Simulation summary

Task: estimate the r²SCAN+U result for elpasolite K2NaFeF6.
Answer: cell volume 570.4 Å³ and number of atoms in the cell 40

Q: What does PBEsol give for Eu2PtCuAl4 (Amm2)?
A: The cell volume is 313.9 Å³ and the number of atoms in the cell is 16.

Q: What does r²SCAN+D4 give for Ge2P2S6 (P2_1/c)?
A: The unit cell volume is 444.4 Å³ and the number of atoms in the cell is 20.

Task: estimate the r²SCAN+rVV10 result for NiC8O2N6H12S2 (P2_1/c).
Answer: unit cell volume (Z = 2) 698.1 Å³